First-principles data

crystal, space group, method, result
alforsite (Ba5(PO4)3Cl), -, r²SCAN, hole mass (in the ab plane) 34 m_e; hole mass (along c) 4.8 m_e
CsGaI4, I-4, r2SCAN+rVV10, hole mass (in the ab plane) 2.6 m_e; hole mass (along c) 3.2 m_e
C17H12F3NO2, "P-1, no. 2", r2SCAN+rVV10, hole mass (along [011]) 2.1 m_e; hole mass (at 19° from [1−11]) 32 m_e
Cs2Pt3US6, Fmmm, r2SCAN+rVV10, hole mass (along c) 6.0 m_e; hole mass (along b) 7.1 m_e; hole mass (along a) 8.0 m_e
CsKSnO3, "Cmcm, no. 63", r²SCAN, hole mass (along c) 0.83 m_e; hole mass (along b) 26 m_e
C10H16Cl3N5Os, "C2/c, no. 15", r2SCAN+rVV10, hole mass (at 14° from a) 14 m_e; hole mass (at 14° from the normal to the ab plane) 29 m_e
Tl3AsSe4, "Pnma, no. 62", r2SCAN+rVV10, hole mass (along b) 0.43 m_e; hole mass (along a) 0.67 m_e; hole mass (along c) 1.5 m_e
Au3ScO6, "P-1, no. 2", r²SCAN, hole mass (at 6° from [1−1−1]) 1.7 m_e; hole mass (at 16° from [01−1]) 1.9 m_e; hole mass (at 22° from a) 3.4 m_e
BiTeCl, "P3m1, no. 156", r2SCAN+rVV10, hole mass (in the ab plane) 1.0 m_e; hole mass (along c) 0.85 m_e
Tl2AgFeF6, R-3, r2SCAN+U, hole mass (in the ab plane) 1.8 m_e; hole mass (along c) 2.0 m_e
K2NaPbF8, P2/m, r²SCAN, hole mass (at 3° from a) 13 m_e; hole mass (along b) 32 m_e; hole mass (at 3° from the normal to the ab plane) 37 m_e
Cs3Pr(PO4)2, "P-3m1, no. 164", r²SCAN, hole mass (in the ab plane) 11 m_e; hole mass (along c) 7.1 m_e
K2VBr6, "C2/m, no. 12", r2SCAN+U+rVV10, hole mass (along b) 1.4 m_e; hole mass (at 3° from [10−1]) 1.7 m_e; hole mass (at 22° from the normal to the ab plane) 3.8 m_e
RbHg3F7, C2/m, r²SCAN, hole mass (along b) 2.8 m_e; hole mass (at 13° from the normal to the ab plane) 3.3 m_e; hole mass (at 13° from a) 7.2 m_e
CoGeTeO6, "P-31c, no. 163", r2SCAN+U, hole mass (in the ab plane) 5.8 m_e; hole mass (along c) 26 m_e
C14H18F2N6O6, "P-1, no. 2", r2SCAN+rVV10, hole mass (at 19° from the normal to the ac plane) 12 m_e; hole mass (at 19° from a) 24 m_e
NaLi4Cl5, C2/m, r²SCAN, hole mass (along b) 2.0 m_e; hole mass (at 4° from the normal to the bc plane) 2.2 m_e; hole mass (at 4° from c) 2.5 m_e
Na6TiBr8, "R-3m, no. 166", r2SCAN+U+rVV10, hole mass (in the ab plane) 13 m_e; hole mass (along c) 33 m_e
Ag2FeScO4, "P-3m1, no. 164", r2SCAN+U, hole mass (in the ab plane) 2.0 m_e; hole mass (along c) 7.3 m_e
Tl2TbTmS4, P2/m, r2SCAN+rVV10, hole mass (normal to the ab plane) 0.19 m_e; hole mass (along b) 0.62 m_e; hole mass (along a) 0.62 m_e
C15H12N4S, "P-1, no. 2", r2SCAN+rVV10, hole mass (at 5° from c) 7.7 m_e; hole mass (at 5° from a) 15 m_e
CsCrF6, R-3m, r2SCAN+U, hole mass (along c) 7.0 m_e
AlMoO4, "Cmmm, no. 65", r2SCAN+U, hole mass (along c) 0.93 m_e; hole mass (along b) 6.2 m_e; hole mass (along a) 10 m_e
SrTaF7, "P21/m, no. 11", r²SCAN, hole mass (along b) 3.2 m_e; hole mass (at 42° from c) 8.7 m_e; hole mass (at 42° from the normal to the bc plane) 12 m_e